Computed values

## Ti5Mo3 [Cmmm]
SevenNet-0 (machine-learned potential) results
frequency of the lowest Γ-point optical mode (negative values denote imaginary frequencies): 86.61 cm⁻¹

## AlCu4Pu [Cmmm]
DFT (r2SCAN) results
remark: the magnetic order is undecided
largest atomic magnetic moment: 4.89 μ_B
magnitude of the spin polarization at the Fermi level: 20 %

## Bi4La5Te [Immm]
r2SCAN+rVV10 results
reflectance at 450 nm: 37 %
reflectance at 550 nm: 37 %
reflectance at 633 nm: 37 %
reflectance at 650 nm: 37 %

## InPtLa [P-62m]
PBEsol with spin–orbit coupling results
relative increase in electrical resistivity with temperature at 300 K: 0.34 % per K
volume resistivity at 77 K: 14 μΩ cm
resistivity of a 8 nm nanowire along the most favorable of the three axes at 300 K: 57 μΩ cm
current-weighted average electron MFP ⟨ℓ⟩ at 300 K: 3.8 nm
τ_Drude (300 K): 8.7 fs
Wiedemann–Franz estimate of κ_e at T = 300 K: 11 W/(m K)

## Ru2Pt3 [R-3m]
DFT (r2SCAN) results
D(E) averaged from about 0.4 eV below to about 0.4 eV above E_F: 1.010 states/eV per atom

## Al4RhY [Cmcm]
DFT (r2SCAN) results
mean Bader basin volume V_Bader of Y: 16.1 Å^3
mean Bader basin volume V_Bader of Rh: 33.4 Å^3
mean Bader basin volume V_Bader of Al: 14.6 Å^3

## BiN3S4Cl4 [P-1]
r2SCAN+rVV10 results
mean Bader basin volume V_Bader of Bi: 21.0 Å^3
mean Bader basin volume V_Bader of N: 15.9 Å^3
mean Bader basin volume V_Bader of S: 19.7 Å^3
mean Bader basin volume V_Bader of Cl: 32.8 Å^3

## AuScGe [P6_3mc]
r2SCAN, with independent particles results
k (film, λ = 365 nm): 2.70
optical constant n of the film at a wavelength of 365 nm: 2.58

## Zr2MnFe3 [P63/mmc]
DFT (r2SCAN) results
shear modulus μ: 79 GPa
Young modulus: 196 GPa

## orthorhombic RuP2 (010) grown on trigonal Mg4Ta2O9 (0001)
r2SCAN+rVV10 results
ideal work of separation (W_sep): 0.50 J/m2
shortest nearest-neighbour distance across the interface: 2.73 Å
interface dipole: 0.19 eV

## Al5AgS8 [F-43m]
DFT (r2SCAN) results
average electron effective mass: 0.31 m₀

## Pd2V [Immm]
DFT (r2SCAN) results
V rms displacement from equilibrium along a, ⟨u_a²⟩^(1/2), at 298 K: 0.077 Å
b-axis RMS displacement of V at 298 K: 0.067 Å
u_rms of V along c at 298 K: 0.073 Å
Pd rms displacement from equilibrium along a, ⟨u_a²⟩^(1/2), at 298 K: 0.068 Å
b-axis RMS displacement of Pd at 298 K: 0.070 Å
u_rms of Pd along c at 298 K: 0.067 Å

## CsTbS2 [P63/mmc]
rMS-RPBEl results
net magnetization: 1.50 Bohr magnetons per atom

## BiLi2Cs [Pmmn]
DFT (r2SCAN) results
atomic volume: 33.8 Å^3/atom

## V2TaO6 [P1]
hybrid DFT (HSE06) results
magnitude of the largest V magnetic moment within atomic spheres: 1.49 μ_B

## GaTlF4 [C2/c]
DFT (r2SCAN) results
average net Bader charge per Tl atom: 0.89 e
average net Bader charge per Ga atom: 2.21 e
average net Bader charge per F atom: -0.78 e

## perovskite calcium zirconium sulfide [Pnma], holes
HSE06 with spin–orbit coupling results
absolute Seebeck coefficient S(T = 300 K) at doping level N = 1e+18 cm⁻³: 417 μV K⁻¹
absolute Seebeck coefficient S(T = 300 K) at doping level N = 1e+19 cm⁻³: 229 μV K⁻¹
absolute Seebeck coefficient S(T = 300 K) at doping level N = 1e+20 cm⁻³: 97 μV K⁻¹
absolute Seebeck coefficient S(T = 300 K) at doping level N = 1e+21 cm⁻³: 56 μV K⁻¹

## ScCa2F7 [P2_1/c]
DFT (r2SCAN) results
average net Bader charge per Ca atom: 1.72 e
average net Bader charge per Sc atom: 2.24 e
average net Bader charge per F atom: -0.81 e

## CsHSi2O5 [Pnma]
hybrid DFT (HSE06) results
high-frequency relative permittivity: 2.30
index of refraction: 1.52
optical anisotropy Δn: 0.033
optical reflectivity at photon energies below E_g: 0.042
high-frequency polarizability α_∞: 10.2 Å³ per formula unit

## Zn3Ba2As2O2 [I4/mmm], (101)-oriented surface, top layer a half-occupied layer of ZnO, then As, from the bulk band edges
hybrid DFT (HSE06) results
surface ionization potential (IP): 4.28 eV

## tetragonal IrTi, ε_[001] = -0.8%, uniaxial
OFR2 results
remark: doubtful
E(ε) − E(0): 0.973 meV per atom

## Ir3MoZr4 [I4/mmm], neutral vacant Zr site (Va_Zr), 32-atom supercell, elemental reference states
DFT (r2SCAN) results
remark: doubtful
energy of formation: 3.83 eV

## cubic SrF2 (111) grown on tetragonal HfO2 (100), lattice match 2
r2SCAN+rVV10 results
ideal work of separation (W_sep): 1.32 J/m2
shortest nearest-neighbour distance across the interface: 2.14 Å
interface dipole: -0.524 eV

## TcW4 [R-3m], (01-18)-oriented surface
DFT (r2SCAN) results
E_vac − E_F: 4.56 eV

## NpPdBa2S6 [C2/m]
r2SCAN+rVV10 results
mean Bader basin volume V_Bader of Ba: 26.7 Å^3
mean Bader basin volume V_Bader of Pd: 13.8 Å^3
mean Bader basin volume V_Bader of Np: 18.2 Å^3
mean Bader basin volume V_Bader of S: 26.6 Å^3

## Zn7Se4S2Te [Cm], +3.6% shear strain between [001] and [010]
SevenNet-l3i5+D3(BJ) (machine-learned potential) results
E(ε) − E(0): 2.896 meV per atom
shearing stress: 1.152 GPa

## Cu6ZrWS8 [F-43m]
DFT (r2SCAN) results
average on-site force constant of Cu: 75 N/m
average on-site force constant of Zr: 378 N/m
average on-site force constant of W: 482 N/m
average on-site force constant of S: 156 N/m

## tetragonal MgF2 (101)/tetragonal GeO2 (100) heterojunction
r2SCAN+rVV10 with HSE06 band edges results
VBO (MgF2 relative to GeO2): -2.79 eV
CBO (MgF2 relative to GeO2): 3.09 eV

## bcc Na (110)/tetragonal NiF2 (110) Schottky contact
r2SCAN+rVV10 with HSE06 band edges results
remark: this method failed a lab check: a barrier's change between two metals on one substrate
n-type SBH: 2.15 eV
p-type SBH: 3.84 eV

## Al2Ag4Sc3 [C2/m]
DFT (r2SCAN) results
real permittivity ε′ at 633 nm: -6.0
imaginary part of the dielectric function at 633 nm: 12

## ZrW4Se10 [P-3m1]
hybrid DFT (HSE06) results
theoretical VBM–CBM gap: 0.00 eV

## Ti3La2O9 [C2/m]
DFT (r2SCAN) results
mean Bader basin volume V_Bader of La: 17.1 Å^3
mean Bader basin volume V_Bader of Ti: 6.8 Å^3
mean Bader basin volume V_Bader of O: 13.1 Å^3